Calculated properties

Li2Y2FeS5 in Cm by r2SCAN → unit cell volume (80 atoms) 1613 Å³